Compound, Symmetry, Theory, Remark, Result
CoPt8, I4/mmm, r²SCAN, -, unit-cell volume (18 atoms) 269.0 Å³; volume per atom 14.94 Å³
Cs2S4Zn3, "Ibam, no. 72", r²SCAN, -, unit-cell volume 927.0 Å³; number of formula units Z 4
Li2PtSi2, "R-3m, no. 166", r²SCAN, -, unit-cell volume (hexagonal axes) 192.2 Å³; number of atoms in the cell 15
AgI3O9Pd, "P-1, no. 2", r2SCAN0, -, unit-cell volume (Z = 2) 439.6 Å³
AlIn5N3Sb3, "Amm2, no. 38", r²SCAN, -, unit-cell volume 501.5 Å³; number of atoms in the cell 24
Co3MnRu2, "C2/m, no. 12", GGA-PBEsol, doubtful, unit-cell volume (12 atoms) 135.7 Å³
Sb2Ti8Zn, "C2/m, no. 12", PET-MAD-S 1.6 (machine-learned potential), -, unit-cell volume (22 atoms) 389.6 Å³
hcp tin, "P6_3/mmc, no. 194", LDA, -, unit-cell volume 51.49 Å³; number of atoms in the cell 2
CoNiPd2, "R3m, no. 160", GGA-PBEsol, -, unit-cell volume (hexagonal axes) 152.2 Å³; number of formula units Z 3; volume per atom 12.69 Å³
Al4Mg3, "C2/m, no. 12", EAM (force field), doubtful: it relaxed to a cell whose proportions differ from the given one's by over 8%, unit-cell volume 267.3 Å³; number of formula units Z 2
Pt3Th7, "P6_3mc, no. 186", r2SCAN+rVV10, -, unit-cell volume (Z = 2) 557.0 Å³
AgLaRh, "Cmcm, no. 63", r²SCAN, -, unit-cell volume (Z = 4) 268.1 Å³
K2NbO6Ta, "Cm, no. 8", LDA, doubtful, unit-cell volume (20 atoms) 245.9 Å³
CGaTa2 MAX phase, -, revTPSS, -, unit-cell volume 112.1 Å³; number of formula units Z 2; volume per atom 14.01 Å³
Au2ScZn, "Fm-3m, no. 225", r2SCAN+D3(BJ)-ATM+SOC, -, unit-cell volume 273.4 Å³; number of formula units Z 4; volume per atom 17.09 Å³
BiCaLi, "Pnma, no. 62", HSE, -, unit-cell volume 311.7 Å³; number of atoms in the cell 12
InIr2U2, "P4/mbm, no. 127", r²SCAN, doubtful, unit-cell volume 211.7 Å³; number of atoms in the cell 10
Ag3Au3In, "P6_3/m, no. 176", r²SCAN, -, unit-cell volume (Z = 2) 250.3 Å³
FeIn3Rh2, "P4/mmm, no. 123", optB86b-vdW, not the ground state, unit-cell volume (6 atoms) 98.43 Å³; volume per atom 16.40 Å³
AgAuCl6, "R-3, no. 148", GGA-PBEsol, -, "unit-cell volume (hexagonal axes, Z = 3) 570.4 Å³"
Al2Co3Si, "P-3m1, no. 164", r²SCAN, -, unit-cell volume (Z = 1) 65.88 Å³; volume per atom 10.98 Å³
orthorhombic BTO, -, r²SCAN, -, unit-cell volume 130.2 Å³; number of atoms in the cell 10
Ru4Co, R-3m, GGA-PBE, -, "unit-cell volume (hexagonal axes, Z = 3) 200.4 Å³"
HfWO5, Pmn21, SevenNet-l3i5 (machine-learned potential), -, unit-cell volume (14 atoms) 205.6 Å³